r²SCAN+rVV10 predicts that CaHgI4 (P2/m) has a formation energy from the elements of -1.06 eV atom⁻¹.

PET-MAD-S 1.6 (machine-learned potential) predicts that monoclinic tungsten selenide WSe$_{3}$ (P2$_{1}$/c) (remark: doubtful) has a lowest q = 0 optical phonon frequency ν$_{opt}$ (minus sign if imaginary) of 21.90 cm⁻¹.

DFT (r2SCAN) gives orthorhombic magnesium zirconium oxide MgZr$_{2}$O$_{5}$ (Cmcm) a percentage of the positive CTE contribution offset by negative-Grüneisen modes at 300 K (r2SCAN) of 6 %, a r2SCAN full-QHA average linear CTE at 300 K of 6.1 10⁻⁶/K, a maximum coefficient of linear thermal expansion in any direction at 300 K (r2SCAN) of 8.5 10⁻⁶/K, a min. directional CLTE (r2SCAN, 300 K) of 4.4 10⁻⁶/K, a lowest axial thermal expansion coefficient α$_{min}$ at 300 K from r²SCAN of 4.4 10⁻⁶/K and an axial CTE anisotropy Δα (max − min) at T = 300 K, r2SCAN of 4.03 10⁻⁶/K.

r²SCAN+rVV10 gives rhombohedral BiSb$_{3}$Te$_{6}$(0001) (R$\bar{3}$m) (top layer 4 Te, then BiSb$_{3}$) an outward relaxation of surface Te atoms relative to the slab center of 0.00 Å.

r²SCAN+rVV10 predicts that Pnma MoO3(100) on P-4m2 AlInP2(100) [zincblende (110)] has an ideal work of separation of 0.840 J/m2, a minimum interfacial distance of 1.67 Å and an interface dipole Δ of 0.969 eV.

an independent-particle absorption spectrum (r²SCAN+rVV10, shifted to G0W0's gap) predicts that K2Se2O7 (C2/c) (gap: G0W0, wavelength: 589, thickness: 500) has a theoretical energy of the absorption threshold above the fundamental gap of 0.53 eV, a refractive index at 589 nm of 1.61 and a Δn(589 nm) of 0.017.

DFT (r2SCAN) predicts that monoclinic calcium iridium oxide Ca$_{2}$Ir$_{3}$O$_{8}$ (C2/m) has an electron density-of-states effective mass of 5.4 m_e, an effective conduction band density of states (300 K) of 3.1e+20 cm^-3, a separation between the lowest conduction band and the next one of the same spin of 0.07 eV, a hole effective mass m$_{p}$* of 4.5 m_e, a hole DOS effective mass of 7.8 m_e and a valence band effective density of states N$_{v}$ at 300 K of 5.5e+20 cm^-3.

hybrid DFT (HSE06) gives Bi2SeS2 (R-3m) an electronic part of the relative permittivity (ε$_{el}$) of 12.4, an index of refraction (n) of 3.52, a Δn of 0.943, an electronic zero-frequency reflectivity R(0) of 0.311 and an electronic part of the polarisability (α$_{el}$) of 25.7 Å³ per formula unit.

Meep, on r²SCAN+D4 with the gap of HSE06 predicts that orthorhombic ordered BiTe$_{0.5}$S$_{2.5}$ (Cmcm) has an ER of the wire-grid polarizer (WGP) at 365 nm of 31.4 dB and a wire-grid transmission for the passed polarisation at 365 nm of 65 %.

DFT (r2SCAN) predicts that hexagonal Sc$_{10}$Ge$_{3}$As$_{3}$ (P$\bar{6}$2m) has a formation energy from the elements of -1.08 eV atom⁻¹.

DFT (r2SCAN) predicts that tetragonal lanthanum nickel silver germanide La$_{2}$Ni$_{3}$AgGe$_{4}$ (P$\bar{4}$m2) has a theoretical VBM–CBM gap of 0.00 eV.

r²SCAN+rVV10 gives amorphous 67ZrO$_{2}$-5GeO$_{2}$-28TeO$_{2}$ (mol%) (remark: a learned potential made the glass) a density d of 5.34 g/cm3.

r²SCAN+rVV10 predicts that amorphous Si$_{0.51}$Al$_{0.49}$O$_{1.457}$N$_{0.199}$ (remark: a learned potential made the glass) has a volumetric mass density of 2.723 g/cm3, an E of 114.265 GPa, a mean cationic coordination number ⟨CN⟩ of 4.159, an average bond length of 1.730 Å and an E$_{form}$ of -2.778 eV atom⁻¹.

DFT (r2SCAN) predicts that ScZr2Se (Cmcm) has a zz component of the Sc electric-field-gradient tensor in its principal axis system of 4.79 ×10²¹ V/m², an EFG asymmetry parameter η at the Sc site of 0.29, a Sc NQCC (absolute value) of 25.5 MHz, a highest ν$_{NQR}$(Sc) of 5.41 MHz, a zz component of the Zr electric-field-gradient tensor in its principal axis system of -2.75 ×10²¹ V/m² and an EFG asymmetry parameter η at the Zr site of 0.61.

DFT (r2SCAN) gives rhombohedral calcium ruthenium fluoride CaRuF$_{6}$ (R$\bar{3}$) a second-order elastic constant C$_{11}$ of 24.8 GPa, a second-order elastic constant C$_{12}$ of -4.0 GPa, a second-order elastic constant C$_{13}$ of 14.3 GPa, a second-order elastic constant C$_{33}$ of 47.9 GPa, a second-order elastic constant C$_{44}$ of 27.5 GPa and a second-order elastic constant C$_{14}$ of -12.6 GPa.

DFT (r2SCAN) predicts that RhPd2Zn3 (P4/mmm) has an average Rh Bader charge of -0.53 e, an average Pd Bader charge of -0.45 e and an average Zn Bader charge of 0.48 e.